First-principles data

When LaAu (Pnma) is calculated with r2SCAN meta-GGA, the V/N is 27.5 Å^3/atom. We ran r2SCAN meta-GGA on HoCoC<sub>2</sub> (Amm2) and found that its energy of the highest-frequency phonon mode is 160 meV. When the (001) surface of TiO2(B) (C2/m) (on: cation) is calculated with r2SCAN meta-GGA, the ΔE<sub>ads</sub>(H<sub>2</sub>O) at a metal/metalloid cation site is -0.56 eV, the ΔE<sub>ads</sub>(NH<sub>3</sub>) at a metal/metalloid cation site is -0.72 eV and the adsorption energy difference (H<sub>2</sub>O minus NH<sub>3</sub>) at a metal or metalloid cation site is 0.16 eV. We ran r2SCAN meta-GGA on Ba2PtZn3 (Fmmm) and found that its imaginary part of the interband dielectric function at 3 eV is 6.4 and its imaginary part of the interband dielectric function at 5 eV is 3.1. We ran r2SCAN meta-GGA on AgCuHgSnTe<sub>4</sub> (I-4) (external pressure of 6 GPa) (remark: without LO-TO splitting) and found that its maximum zone-center phonon frequency (no LO-TO splitting) is 211 cm-1. When LuRh<sub>2</sub>(110) [Fd-3m] on GeTe(11-20) [R3m] is calculated with r²SCAN+rVV10, the minimum interfacial distance is 2.42 Å and the interface dipole barrier is -0.363 eV. We ran r2SCAN meta-GGA on ScMo<sub>2</sub>C<sub>2</sub>H (Imm2) and found that its formation energy is -0.40 eV/atom. We ran r²SCAN+rVV10 on C4H2F2N2O3 (P212121) and found that its mean atoms-in-molecules (AIM) charge on C is 1.62 e, its mean atoms-in-molecules (AIM) charge on H is 0.53 e, its mean atoms-in-molecules (AIM) charge on O is -1.19 e, its mean atoms-in-molecules (AIM) charge on N is -1.31 e and its mean atoms-in-molecules (AIM) charge on F is -0.66 e. When YTe<sub>3</sub> (Cmcm) is calculated with HSE06 hybrid DFT, the computed band gap with SOC is 0.00 eV. We ran r2SCAN meta-GGA on Ag3Ga2Al (Pmmn) and found that its Ag 4d projected DOS at the Fermi level (states/eV per Ag atom) is 0.051, its Ga 4s projected DOS at the Fermi level (states/eV per Ga atom) is 0.10, its Ga 4p projected DOS at the Fermi level (states/eV per Ga atom) is 0.28 and its Al 3p projected DOS at the Fermi level (states/eV per Al atom) is 0.26. When Sr<sub>3</sub>(BO<sub>3</sub>)<sub>2</sub> (Pnnm) is calculated with r²SCAN shifted to the HSE06 gap, the direct absorption onset at α = 1 μm⁻¹ is 6.10 eV, the computed absorption onset relative to the band gap is 0.80 eV, the direct absorption onset at α = 10 μm⁻¹ is 6.52 eV, the absorption coefficient at 589 nm from direct transitions is 0.00 per μm and the theoretical maximum power conversion efficiency of a 0.5 μm thick solar cell from direct absorption is 0.0 %. We ran r²SCAN+U on Rb<sub>2</sub>LiUBr<sub>6</sub> (Fm-3m) and found that its U-projected spin moment magnitude from a calculation with spin-orbit coupling is 2.66 μB and its total spin moment (SOC included) is 2.90 μB per formula unit. When SrMg<sub>2</sub>CrH<sub>8</sub> (P-3m1) is calculated with r2SCAN meta-GGA, the number of 3d electrons per chromium atom in filled states is 5.5, the normalized first moment of the occupied Cr 3d projected density of states about E<sub>F</sub> is -2.67 eV, the number of 1s electrons per hydrogen atom in filled states is 1.5 and the normalized first moment of the occupied H 1s projected density of states about E<sub>F</sub> is -4.46 eV. We ran r2SCAN meta-GGA on CuAu<sub>12</sub>Zn<sub>7</sub> (R-3) and found that its bulk resistivity times mean free path along the axis where the product is largest is 18.2 ×10⁻¹⁶ Ω m². When Ca4AsP11 (P1) (+1% biaxial strain in the (100) plane) is calculated with GGA-PBEsol, the min. optical phonon freq. at Γ (imag. as negative) is 50.38 cm-1. We ran HSE06+D3 on C<sub>13</sub>H<sub>10</sub>N<sub>4</sub>Te<sub>5</sub> (C2) ((010) biaxial strain, ε = -0.75%) and found that its a is 19.32 Å, its lattice parameter b is 6.821 Å, its length of lattice vector c is 7.859 Å, its D<sub>calc</sub> is 2.959 g/cc, its mean nearest-neighbour (NN) spacing is 1.294 Å and its shortest C–neighbor distance in the first coordination shell is 1.081 Å. We ran SCAN+rVV10 on Ti3STe5 (P3m1) and found that its V/N is 26.0 Å^3/atom. When a N vacancy in sinoite (Si<sub>2</sub>N<sub>2</sub>O) is calculated with PBE0 (remark: v_N(+3) can rearrange into a lower defect; v_N can rearrange into a lower defect), the metastable (+3/+2) level relative to the valence band maximum is 1.27 eV. We ran r2SCAN meta-GGA on Zr<sub>5</sub>Bi (Cmmm) and found that its lightness (L*) is 78, its a* is -2, its CIELAB b* is -2 and its C* (CIELAB color) is 3. We ran r²SCAN+rVV10 on PtWCl<sub>6</sub> (Pmmm) and found that its D<sub>calc</sub> is 4.56 g/cc, its formation energy with respect to competing phases is 179 meV per atom and its atomisation energy per atom is 3.60 eV/atom. We ran DSH on MgVO<sub>3</sub> (Cmcm) ((010) biaxial strain, ε = -3%) and found that its strong-absorption onset (α = 10 μm⁻¹) is 7.416 eV, its reflectance at 589 nm is 5.767 %, its n(589 nm) is 1.632, its Im(ñ) at 589 nm is 0.000, its n(193 nm) is 1.803 and its Im(ñ) at 193 nm is 0.000. We ran HSE12s on SrTaPt (P4/nmm) and found that its min. optical phonon freq. at Γ (imag. as negative) is 78.32 cm-1. In experiments on CaO (Fm-3m), the formation enthalpy is -635.09 kJ/mol. We ran MACE-MPA-0 (a learned potential that was trained on PBE), at its own relaxed structure and not DFT's on rock-salt CaO (Fm-3m) and found that its formation energy is -2.92 eV/atom. When Tl<sub>2</sub>ZnF<sub>4</sub> (I4/mmm) is calculated with r²SCAN+SOC, the formation energy is -2.16 eV/atom. When electrons in Cd5SeS4 (R3m) is calculated with HSE06+SOC, the 300 K Seebeck coefficient when doped to 1e+18 carriers per cubic centimeter is -262 uV/K, the 300 K Seebeck coefficient when doped to 1e+19 carriers per cubic centimeter is -97 uV/K and the 300 K Seebeck coefficient when doped to 1e+20 carriers per cubic centimeter is -28 uV/K. When CsScInCl<sub>6</sub> (P312) is calculated with r²SCAN+rVV10, the magnetization M is 0.00 μB per atom. When Sr5(O2)(PO4)3 (P63/m) is calculated with r2SCAN meta-GGA, the V/N is 13.7 Å^3/atom. When YWN<sub>3</sub> (P2<sub>1</sub>/m) is calculated with r²SCAN with HSE06 band edges, the n-type pinning energy below the conduction band minimum is -0.54 eV. We ran r2SCAN meta-GGA on LaZn<sub>7</sub> (Immm) and found that its zz component of the La electric-field-gradient tensor in its principal axis system is -7.87 ×10²¹ V/m², its η<sub>Q</sub>(La) is 0.31, its magnitude of the La quadrupole coupling constant is 39.2 MHz and its highest La NQR frequency is 8.32 MHz. When the N-Cl pair (N<sub>i</sub>–Cl<sub>C</sub>) in 4H-SiC (P6<sub>3</sub>mc) is calculated with HSE06 hybrid DFT (remark: Cl_C–N_i(+2) is lower with its parts further apart; N_i can rearrange into a lower defect), the association energy (energy released on pairing) for Cl<sub>C</sub>[+2] + N<sub>i</sub>[0] -> (Cl<sub>C</sub>-N<sub>i</sub>)[+2] is 1.12 eV. We ran r²SCAN+SOC on TiRh<sub>7</sub> (Fm-3m) (+2% biaxial (110) strain at constant perpendicular cell length) (remark: doubtful: the k-mesh, or the interpolation on it, may be too coarse) and found that its density of electronic states g(E) within roughly 0.2 eV on either side of the Fermi level is 0.918 states/eV per atom. We ran HSE06 hybrid DFT on a Pt-on-In substitution in a-In<sub>2</sub>O<sub>3</sub> (site-averaged) (remark: this method failed its lab check; a learned potential made the glass; only 2 of 6 sites gave a value) and found that its effective on-site correlation energy U at charge -1 is 1.04 eV and its effective on-site correlation energy U at charge -2 is -0.57 eV.